At the DFT-r2SCAN level, orthorhombic SbScTe$_3$ (001) (space group Fddd, no. 70) shows a surface energy of 0.17 J m⁻².